First-principles data

Crystal  Space group  Theory  Result
AcNpTiO6  P312  r2SCAN  conventional cell volume (Z = 1) 137.0 Å³
Mo2IrPt5  Amm2  r2SCAN  cell volume V (16 atoms) 242.5 Å³